In the lab, MgGeO3 (phase not stated) at ambient pressure shows a refractive index of 1.755 (at 589 nm, middle principal value). HSE06+BSE predicts that monoclinic magnesium metagermanate [P2₁/m] (at 4 GPa) has a 589 nm refractive index with excitonic contributions included of 1.816.
G0W0+BSE gives β-trilithium antimonide (+1% biaxial strain in the (001) plane) a 589 nm refractive index with excitonic contributions included of 3.735.
HSE06+BSE gives rhombohedral NaCdI₃ [R3̄] a 589 nm refractive index with excitonic contributions included of 2.381.